Computed values

## CHfMoN₂Zr (Cmcm), at 16 GPa
r2SCAN results
longest distance from N to its first shell of neighbours: 2.291 Å
change in volume: -5.114 %

## Ru2Al2Ge (P-3m1)
MACE-MPA-0 (machine-learned potential) results
lowest optical phonon at the zone centre (negative if imaginary): 101.3 cm⁻¹

## Ni2In (Fd-3m)
PET-OMat-S (machine-learned potential) results
lowest optical phonon at the zone centre (negative if imaginary): 70.45 cm⁻¹

## BiCa₂Na₃O₆ (Fddd)
r2SCAN results
quadrupole coupling size (Bi): 28.8 MHz
highest NQR line (Bi): 4.43 MHz

## MgSc₃Se₈Y₃ (R-3m)
r2SCAN results
field gradient Vzz (Sc): -0.18 ×10²¹ V/m²
field gradient's asymmetry (Sc): 0.06
quadrupole coupling size (Sc): 0.956 MHz
highest NQR line (Sc): 0.205 MHz

## a-Si₀.₈₁La₀.₁₉O₁.₁₈₁N₀.₄₈₂
HSE06 results
remark: a learned potential made the glass
calculated gap with tail states: 4.543 eV

## GeSbSe (C2/m)
r2SCAN+rVV10 results
net magnetic moment: 0.00 μB/atom

## MoN₂Ti (Pmmn)
r2SCAN results
shear modulus: 216 GPa
Young's modulus: 532 GPa